{"formula": "Nd5Cu5O13", "sg": "P2/m", "xc": "DFT (r2SCAN)", "modulus of hydrostatic compression [GPa]": 161}
{"formula": "Zr2MoAl3", "sg": "R-3m, no. 166", "xc": "DFT (r2SCAN)", "modulus of hydrostatic compression [GPa]": 137}